Computed values

With GW (G0W0 from r2SCAN), we obtain for chalcopyrite CuGaS2 a quasiparticle renormalization factor Z at the VBM of 0.72 and a renormalisation factor Z at the conduction-band minimum of 0.79.
With GW (G0W0 from r2SCAN), we obtain for La3BiO3 [C2/m, no. 12] a quasiparticle renormalization factor Z at the VBM of 0.76 and a renormalisation factor Z at the conduction-band minimum of 0.76.
Calculations on ThNF [R-3m, no. 166] with GW (G0W0 from r2SCAN) yield a quasiparticle renormalization factor Z at the VBM of 0.78 and a renormalisation factor Z at the conduction-band minimum of 0.81.
With GW (G0W0 from r2SCAN), we obtain for AgGaTeSe [I212121] a quasiparticle renormalization factor Z at the VBM of 0.76 and a renormalisation factor Z at the conduction-band minimum of 0.78.